Simulation summary

Q: What does GGA-PBEsol give for the neutral Si vacancy (V_Si) in titanium gallium silicide (Ti5GaSi2) (No. 140) (32-atom cell)?
A: The density of states within about 0.4 eV of the Fermi level is 1.138 states/eV per atom.

Q: What does HSE give for RbPb(CO3)2 (C2/c)?
A: The calculated band gap is 0.0 eV.

Q: What does HSE06 + SOC give for BaYAuTeSe2 (No. 63)?
A: The undoped conductivity over relaxation time (a, 900 K) is 0.0021 ×10¹⁸ per Ω m s, the undoped conductivity over relaxation time (b, 900 K) is 0.00020 ×10¹⁸ per Ω m s and the undoped conductivity over relaxation time (c, 900 K) is 0.00090 ×10¹⁸ per Ω m s.

Q: What does LDA give for a (110) slab of Ta-W-Mo compound TaWMo2 (No. 123) (9.0 Å film)?
A: The density of states within about 0.2 eV of the Fermi level is 0.775 states/eV per atom.

Task: estimate the r²SCAN result for TlZnAsO4 (P21).
Answer: shear modulus 17.3 GPa, Young's modulus 45.6 GPa, Poisson ratio 0.32, density 6.02 g/cm³, hydrostatic bulk modulus 41.5 GPa and universal anisotropy index 0.56

Q: What does r²SCAN+rVV10 with HSE06 band edges give for Fm-3m PbS(100) on Fm-3m K2PtCl6(100)?
A: The valence offset (film less substrate) is 2.21 eV.

Task: estimate the r²SCAN+rVV10 with HSE06 band edges result for Li on Be's site in alpha-BeI2 (Ibam) (in equilibrium with the phases into which the crystal would decompose) (remark: further charges may be stable).
Answer: formation energy with Fermi level at valence band top (charge 0) 1.57 eV and formation energy with Fermi level at valence band top (charge -1) 2.84 eV

Task: estimate the r²SCAN+rVV10 result for francium plutonium chloride (FrPu2Cl7) (No. 65).
Answer: sizes of spin moments (with spin-orbit coupling, Pu) 4.53 μB